Cr on ZnSe(110); r2SCAN with HSE06 band edges (remark: this method failed a lab check: a barrier's change between two contacts on one III–V crystal; this method failed a lab check: a barrier's change between two nitrides or other such compounds on Si or Ge); electron barrier: 0.86 eV; hole barrier: 1.43 eV [experiment: Cr on ZnSe: Schottky barrier for electrons 1.26 eV (Cr/Au contact, vapour-phase-grown ZnSe)]
Fr2TlScCl6 [Fm-3m, cubic]; PET-MAD-S 1.6+D3(BJ) (machine-learned potential); lowest optical phonon at the zone centre (negative if imaginary): 12.70 cm⁻¹